First-principles data

Within r2SCAN, HfZr3Rh2 intermetallic (P4mm, #99) is found to have an energy of formation of -0.60 eV per atom. Within r2SCAN, Fe2Pd6Pt intermetallic (P21/c, #14) is found to have an energy of formation of -0.11 eV per atom. the lead zinc technetium oxide Pb2ZnTcO6 (I4/m, #87) was studied in PBEsol (remark: doubtful: a missing or small moment may come from starting with too little spin, or none), where its energy of formation equals -1.33 eV per atom. the barium zinc germanide Ba2Zn5Ge3 (P4mm, #99) was studied in r²SCAN+rVV10, where its energy of formation equals -0.42 eV per atom. Within vdW-DF2, the indium aluminum phosphide InAl6P7 (Imm2, #44) is found to have an energy of formation of -0.78 eV per atom. Within r²SCAN+rVV10, KPuTeSe (R3m, #160) is found to have an energy of formation of -1.64 eV per atom. YRu2Ga3 intermetallic (P6/mmm, #191) was studied in PET-MAD-S 1.6 (machine-learned potential), where its energy of formation equals -0.56 eV per atom. Within r²SCAN+rVV10, Ag4SiTe5 (I4, #79) is found to have an energy of formation of -0.02 eV per atom. As measured, GeSb2Te4 (R-3m) has a formation enthalpy of -79.14 kJ/mol (layered tetradymite-like, 298 K, silver-saturated, extrapolated from 455-505 K, EMF of galvanic cells). Within r²SCAN+U+rVV10, hexagonal GeSb2Te4 is found to have an energy of formation of -0.10 eV per atom. SrGeF6 (R-3, #148) was studied in LDA (remark: doubtful: it includes the strain energy of another functional's geometry), where its energy of formation equals -3.26 eV per atom. SrPuH2Cl8 (C2/m, #12) was studied in r²SCAN+rVV10, where its energy of formation equals -1.78 eV per atom. YZn2Ga intermetallic (Amm2, #38) was studied in r2SCAN, where its energy of formation equals -0.49 eV per atom. When Sb6O13 (Fd-3m) is measured, the formation enthalpy is -2806.8 kJ/mol (298 K). Sb6O13 (Imm2) was studied in r2SCAN, where its energy of formation equals -1.41 eV per atom. In experiments on InS (Pnnm), the formation enthalpy is -133.9 kJ/mol (298 K). InS (R3m) was studied in r2SCAN, where its energy of formation equals -0.61 eV per atom. Within r2SCAN, Pb4SSe2Te (Cmme, #67) is found to have an energy of formation of -0.60 eV per atom. TiPt (R-3m) was studied in r²SCAN-L, where its energy of formation equals -0.56 eV per atom. the scandium selenide Sc2Se (P63/mmc, #194) was studied in PBEsol, where its energy of formation equals -1.03 eV per atom. Ag2CdP2S6 (C2/c, #15) was studied in MACE-MPA-0+D3(BJ) (machine-learned potential), where its energy of formation equals -0.37 eV per atom. the barium calcium zirconium oxide Ba4CaZr5O15 (I-42m, #121) was studied in r2SCAN, where its energy of formation equals -3.57 eV per atom. Within r²SCAN+rVV10, the calcium mercury iodide CaHgI4 (P2/m, #10) is found to have an energy of formation of -1.06 eV per atom. Within r2SCAN, the lithium molybdenum sulfide LiMoS2 (P-1, #2) is found to have an energy of formation of -1.14 eV per atom. Within r2SCAN, In2AlN2 (Pmc21) is found to have an energy of formation of -0.65 eV per atom. Within r2SCAN, Ga2B4N3P3 (P3m1, #156) is found to have an energy of formation of -0.26 eV per atom. Within r2SCAN, Mg3YZn4 intermetallic (P4/mmm, #123) is found to have an energy of formation of -0.19 eV per atom.